{"formula": "CePu4Co3", "sg": "No. 127", "xc": "r²SCAN", "size of the spin moment per plutonium atom with spin-orbit interaction included [Bohr magnetons]": 4.44, "total spin mag. moment incl. SO coupling [μB per formula unit]": 0.34}